DFT results

With r2SCAN with HSE06 band edges, we obtain for cobalt disilicide on a Ga2AsSb(001) substrate (remark: this method failed a lab check: a barrier's change between two contacts on one III–V crystal; this method failed a lab check: a barrier's change between two nitrides or other such compounds on Si or Ge) an electron barrier height of 0.159 eV and a hole barrier height of 0.253 eV.
With r2SCAN, we obtain for rhombohedral CsHf2(AsO4)3 [R-3c] an in-plane (ab) hole effective mass of 11 m_e and a m_h* (∥ c) of 10 m_e.
With r2SCAN+rVV10, we obtain for MnFeSe4 [P2/m] a 46 component of the elastic stiffness tensor in Voigt notation of -7.4 GPa.
With r2SCAN, we obtain for the (101) surface of Sc4O5 [I4/m] (ending in O over Sc, O and Sc) an electron work function of 2.9 eV.
Calculations on cubic lithium antimonide (110) contacted by cubic aluminum(110) with r2SCAN+rVV10 with HSE06 band edges (remark: this method failed a lab check: a barrier's change between two metals on one substrate) yield an electron barrier height of 0.334 eV and a hole barrier height of 0.695 eV.
With r2SCAN, we obtain for monoclinic La3Ir2O [C2/c] an ε_2^inter(3 eV) of 14 and an ε_2^inter(5 eV) of 9.0.
Calculations on orthorhombic GaTi2V2S8 [Imm2] with r2SCAN yield a Pugh ratio (K/G) of 1.72, a v_l of 5.93 km/s, a transverse speed of sound of 3.40 km/s, an average sound velocity of 3.77 km/s, a Debye temperature (Θ_D) of 423 K and a glass limit of κ_lat of 1.0 W m⁻¹ K⁻¹.
With r2SCAN+U, we obtain for triclinic CaTi11O20 [P-1] a heat of formation of -3.2 eV atom⁻¹.
With r2SCAN+rVV10, we obtain for AuTaWTe5 [C2/m] a mass per unit volume of 9.42 g/cm³, an energy above the convex hull of competing phases of 37 meV/atom, a crystal binding energy relative to isolated atoms of 4.32 eV atom⁻¹ and a N(E_F) of 0.20 per eV per atom.
With r2SCAN+rVV10, we obtain for C13H11Cl2N [P-1] a density of states effective mass for electrons of 8.9 m_e, an electron effective density of states (Nc) at 300 K of 6.7e+20 cm^-3, an energy of the next conduction band above the lowest one of 0.08 eV, an effective mass of a hole (m*_h) of 13 m_e, a density-of-states mass m_d* for holes of 9.5 m_e and an effective density of states at the valence band edge at 300 K of 7.3e+20 cm^-3.
With r2SCAN+rVV10 with HSE06 band edges, we obtain for indium(101) on top of orthorhombic perovskite-structured calcium titanate (001) an electron barrier height of 0.03 eV.
Calculations on tetragonal YScAu2Cd2 [P4mm] (superlattice, 2/2 stacking) with r2SCAN yield a heat of formation of -0.6 eV atom⁻¹.